DFT results

1. Pt<sub>7</sub>AlSn<sub>2</sub> (space group I4/mmm, no. 139): DFT (r2SCAN) plasma frequency ω<sub>p</sub> 5.07 eV, Fermi velocity v<sub>F</sub> (rms) 5.97 ×10⁵ m/s, product of electrical resistivity ρ and carrier mean free path λ 12.9 ×10⁻¹⁶ Ω m², ħω_p,min 4.32 eV, maximum plasma frequency 5.40 eV, ρ<sub>0λ</sub> along the best axis 11.5 ×10⁻¹⁶ Ω m²
2. CdRhF6 (space group R-3): DFT (r2SCAN) E<sub>VBM</sub> − E<sub>VBM</sub>(opposite spin) 0.33 eV, energy separation between the spin-up and spin-down conduction band minima 2.00 eV
3. Sc<sub>5</sub>NiIr<sub>4</sub> (space group P4/mmm, no. 123): DFT (r2SCAN) (ρλ)_max (worst transport axis) 21.2 ×10⁻¹⁶ Ω m²
4. CoRh<sub>3</sub>Pt (space group Cmcm, no. 63): DFT (r2SCAN) nearest-neighbour bond length d(Co–Rh) 2.57 angstrom, nearest-neighbour bond length d(Rh–Pt) 2.70 angstrom
5. SrCaMgBi<sub>2</sub> (space group Cmc2<sub>1</sub>, no. 36): r2SCAN+rVV10 shifted to the HSE06 gap calculated optical absorption onset relative to E<sub>g</sub> 0.48 eV, direct-transition absorption onset at α = 10 × 10⁴ cm⁻¹ 2.03 eV, 589 nm absorption coefficient due to k-conserving transitions 13 per μm, ideal solar cell efficiency for a 0.5 μm thick absorber with direct absorption only 14.9 %
6. KMnF<sub>4</sub> (space group P2<sub>1</sub>/c, no. 14): r2SCAN+U potassium 3p occupation number per atom 6.0, normalized first moment of the occupied K 3p projected density of states about the VBM -11.19 eV, manganese 3d occupation number per atom 4.8, normalized first moment of the occupied Mn 3d projected density of states about the VBM -3.61 eV, fluorine 2p occupation number per atom 5.7, normalized first moment of the occupied F 2p projected density of states about the VBM -3.64 eV
7. NbPdS2 (space group R-3m): DFT-PBEsol lowest zone-center optical phonon frequency (negative if imaginary) 88.01 1/cm, phonon-limited basal-plane resistivity at 300 K 33.27 μΩ·cm, e-ph resistivity at 300 K (I ∥ c) 119.4 μΩ·cm, λ<sub>ep</sub> 0.473, electron mean free path (EMFP) at 300 K 5.372 nm
8. cristobalite-type BAsO<sub>4</sub>, F substituting for O (F<sub>O</sub>): r2SCAN with HSE06 band edges (remark: further charges may be stable) emission linewidth at 300 K for hole capture by the -1 charge state 0.79 eV
9. ordered NbSe<sub>0.75</sub>S<sub>1.25</sub> (space group P3m1, no. 156): rVV10 atomic volume 21.0 Å^3/atom
10. Y3Pd2Sn4 (space group C2/m): DFT (r2SCAN) plasma frequency ω<sub>p</sub> 3.15 eV, Fermi velocity v<sub>F</sub> (rms) 4.01 ×10⁵ m/s, product of electrical resistivity ρ and carrier mean free path λ 21.9 ×10⁻¹⁶ Ω m², ħω_p,min 2.68 eV, maximum plasma frequency 3.53 eV, ρ<sub>0λ</sub> along the best axis 18.1 ×10⁻¹⁶ Ω m²
11. wurtz-stannite AgCd<sub>2</sub>GaS<sub>4</sub>, vacancy on the Ga sublattice (V<sub>Ga</sub>), in the growth that favours it most: r2SCAN with HSE06 band edges (remark: further charges may be stable) formation energy at the VBM for charge state +3 1.04 eV, formation energy at the VBM for charge state +2 1.20 eV, formation energy at the VBM for charge state +1 1.50 eV, formation energy at the VBM for charge state -1 3.61 eV, formation energy at the VBM for charge state -2 5.36 eV, formation energy at the VBM for charge state -3 7.20 eV
12. K<sub>3</sub>(B<sub>12</sub>H<sub>12</sub>)I (space group R-3m, no. 166), conduction electrons: HSE06 + spin-orbit coupling Seebeck coefficient (1e+18 cm⁻³ doping, 900 K) -530 μV/K, Seebeck coefficient (1e+19 cm⁻³ doping, 900 K) -333 μV/K, Seebeck coefficient (1e+20 cm⁻³ doping, 900 K) -153 μV/K